First-principles data

When ScLaO3 (No. 161) is calculated with r²SCAN, the cell volume V (hexagonal axes, Z = 6) is 400.2 Å³.
When ZrZn16Ge8Si7N32 (No. 1) is calculated with r2SCANh, the cell volume is 700.2 Å³, the number of formula units Z is 1 and the volume per atom is 10.94 Å³.
We ran PBE on chalcopyrite CuInS2 (I-42d) and found that its unit cell volume (16 atoms) is 349.9 Å³.
When YZn5 (F-43m) is calculated with PBEsol, the unit cell volume is 398.7 Å³ and the number of formula units Z is 4.
We ran LDA on GaCdAg4La2 (No. 166) and found that its volume of the unit cell (hexagonal axes) is 505.7 Å³ and its number of atoms in the cell is 24.
We ran r²SCAN on NaMgVO4 (Pnma) and found that its conventional cell volume is 329.6 Å³ and its number of atoms in the cell is 28.
When GeSc2Te4 (No. 119) is calculated with PBEsol, the volume of the conventional unit cell is 391.1 Å³ and the number of formula units Z is 2.
We ran r2SCAN+rVV10 on C5H6N4O5 (No. 14) and found that its cell volume is 723.2 Å³, its number of formula units Z is 4 and its volume per atom is 9.040 Å³.
We ran PBEsol on Cu2YGe2 (No. 139) and found that its volume of the conventional unit cell is 164.1 Å³ and its number of formula units Z is 2.
When Ni4Ca3O8 (No. 166) is calculated with r2SCAN+U, the conventional cell volume (hexagonal axes, 45 atoms) is 510.8 Å³.
We ran SevenNet-l3i5 (machine-learned potential) on In3Te (P4/mmm) and found that its unit cell volume (4 atoms) is 117.1 Å³.
We ran r2SCAN+D3(BJ)-ATM+SOC on LaZnPN (R3m) and found that its volume of the unit cell (hexagonal axes) is 234.5 Å³ and its number of atoms in the cell is 12.
We ran r²SCAN on ZnIr2Ge (No. 123) and found that its unit cell volume (Z = 1) is 55.39 Å³.
We ran PET-OMat-S (machine-learned potential) on MoW2 (No. 69) and found that its unit cell volume (12 atoms) is 192.6 Å³ and its volume per atom is 16.05 Å³.
When ThIr2Ge2 (P4/nmm) is calculated with SevenNet-l3i5 (machine-learned potential), the unit cell volume is 187.1 Å³ and the number of formula units Z is 2.
When V2CN (No. 123) is calculated with PBEsol, the cell volume is 34.29 Å³ and the number of atoms in the cell is 4.